First-principles data

When a Cr2Mn3Ga(11-20) slab in P-3m1, #164 is calculated with r2SCAN, the work function is 4.43 eV.
When a ScMgAu2Zn2(10-10) slab in P-3m1, #164 (terminated by AuZn over AuZn) is calculated with r2SCAN, the work function is 4.01 eV.
We ran PBEsol on a thin (001)-oriented layer of BaY3Ru (about 13 Å thick (on the ordered crystal's own axes), with Sr for the outermost Ba) and found that its work function is 2.94 eV.
When a FeCoGa(001) slab in I4mm, #107 (terminated by Fe over Co) is calculated with r2SCAN, the work function is 3.70 eV.
We ran r2SCAN on a Zr8ON2(001) slab in C2/m, #12 (terminated by Zr4N over Zr4N) and found that its work function is 4.02 eV.
We ran r2SCAN on a Ti5Si4(210) slab in P41212, #92 and found that its work function is 4.06 eV.
When the (100) surface of Co3C in Pnma (ending in Co over C) is calculated with r2SCAN, the work function is 4.16 eV.
We ran r2SCAN on a Mg7Zr(101) slab in I4/mmm, #139 (terminated by Mg over Mg, Mg, Mg and Zr) and found that its work function is 3.54 eV.
When an Y2CoC(105) slab in Immm, #71 (terminated by a half-occupied layer of Y over a half-occupied layer of CoC, a half-occupied layer of Y and Y) is calculated with r2SCAN+rVV10, the work function is 3.26 eV.
When a Ti4CoBe3(01-12) slab in R-3m, #166 is calculated with r2SCAN, the work function is 3.88 eV.
We ran HSE06 on an In3Te(001) slab in Pnma, #62 (6.5 Å film) and found that its work function is 3.96 eV.
We ran r2SCAN on a La2NiGa10(001) slab in I4/mmm, #139 (terminated by a half-occupied layer of Ga over Ga and La) and found that its work function is 4.13 eV.